Calculated properties

Calculations on cubic PtSbS (space group P2_13, #198) with r2SCAN+rVV10 yield a field gradient Vzz at Sb of 29.32 10²¹ V/m², an asymmetry η of the gradient at Sb of 0.00 and a frequency of ¹²¹Sb's highest NQR line of 115.5 MHz.